compound; method; rigid work of separation [J/m^2]; equilibrium interlayer distance d_eq [Å]; WF of the contact [eV]; change in vacuum level upon adsorption of the 2D material [eV]
MoSSe monolayer (Se side down)/silver (111); r²SCAN+rVV10; 0.681; 2.80; 4.58; 0.394